Within r²SCAN + spin-orbit coupling, Bi2Se5Sr2 (space group P-3m1) is found to have a valence-band spin splitting Δv of 0.00 meV, a valence-band spin-splitting coefficient α of 0.00 eV Å, a conduction-band spin splitting Δc of 0.00 meV and a spin-splitting strength α in the conduction band of 0.00 eV Å. Within DFT (r2SCAN), Ga2InLa2 (space group Cmmm) is found to have an elastic shear modulus of 36.8 GPa, a Young's modulus of elasticity of 90.2 GPa, a Poisson coefficient of 0.23, a density of 6.66 g/cm3, a bulk modulus (K) of 53.5 GPa and a universal anisotropy index A^U of 0.63. Ga5In3Sb8 (space group R3m) was studied in DFT (r2SCAN), where its density equals 5.540 g/cm3, its mean NN distance equals 2.688 angstrom, its cell length a equals 4.452 angstrom, its lattice constant c equals 87.36 angstrom and its average Sb-site bond length (4 nearest neighbors) equals 2.729 angstrom. Within hybrid DFT (HSE06), Ga5InSb6 (space group R3) (ε_biax = +1% in the (0001) plane) is found to have a theoretical Eg^dir of 0.399 eV, an E_strained − E_unstrained of 1.981 meV per atom and an average in-plane stress (tensile positive) of 1.187 GPa. Within DFT (PBEsol), double perovskite GeLa2MgO6 is found to have a lowest zone-center optical phonon frequency (negative if imaginary) of 23.71 1/cm. Within r²SCAN+U shifted to the HSE06 gap, F6KMnTl (space group P-31c) is found to have a refractive index extrapolated to infinite wavelength of 1.48, an optical permittivity ε_opt of 2.19, a real part of the complex refractive index at 589 nm of 1.50, a long-wavelength birefringence of 0.049, a Δn(589 nm) of 0.059 and a photon energy hν at the 1 per micron onset of direct absorption of 3.19 eV. Within PBEsol+D3(BJ), a two-dimensional crystal of tin disulfide (SnS2) (space group R-3m) (number of layers: 3) is found to have a surface ionization potential (IP) of 6.75 eV. Experimentally, SnS2 (P-3m1) has a surface ionisation energy of 6.44 eV (single crystal, 300 K, slight surface contamination, possible band bending, XPS). Within DFT (r2SCAN), Zr3Ir2Sn3 (space group P-62m) is found to have an avg. Im ε_inter for λ from 800 to 2500 nm of 43. the BeTe(110) [F-43m]/CdGeAs2(100) [I-42d] heterointerface was studied in r²SCAN+rVV10 with HSE06 band edges, where its hole barrier from BeTe into CdGeAs2 equals -0.557 eV and its electron barrier from CdGeAs2 into BeTe equals 1.37 eV. Bi4Hf3Rh4Ti (space group P-43m) was studied in DFT (PBEsol) (remark: without LO-TO splitting), where its ω_max(Γ) equals 212 1/cm. NH4Gd(C2O4)2·H2O (space group P2/c) was studied in r²SCAN+rVV10, where its effective mass of holes within the layers equals 3.3 m_0, its density-of-states mass md* for holes equals 6.6 m_0, its NV (300 K) equals 4.2e+20 cm^-3, its E(VB) − E(VB−1) in the spin channel of the valence-band maximum equals 0.10 eV and its depth of the opposite-spin valence-band top below the VBM equals 0.02 eV. Within DFT (r2SCAN), AsBeNi (space group F-43m) is found to have a formation energy of -0.27 eV per atom. Within r²SCAN+rVV10, a neutral Te vacancy defect in Sb2Sr10Te7 (space group R-3m) is found to have a change in total supercell magnetisation on introducing a vacancy of 0.00 Bohr magnetons. C2CuKO6 (space group R-3) was studied in DFT (r2SCAN), where its ΔE_hull equals 13 meV per atom, its crystal binding energy relative to isolated atoms equals 5.07 eV per atom and its density equals 3.09 g/cm3. AlPtSi (space group F-43m) was studied in DFT (PBEsol) (remark: without LO-TO splitting), where its ω_max(Γ) equals 297 1/cm. A F vacancy defect in F3KSr (space group Pmmn) (site multiplicity 2, Wyckoff letter b, coordinates 0.25, 0.75, 0.09) was studied in r²SCAN with HSE06 band edges (remark: By its imaginary polar vibration the perfect crystal would distort at 0 K, and these numbers are for the undistorted form), where its (+1/0) charge transition level above the VBM equals 6.87 eV, its (+1/0) charge transition level below the CBM equals 1.36 eV, its (0/−1) charge transition level above the VBM equals 7.96 eV and its (0/−1) charge transition level below the CBM equals 0.27 eV.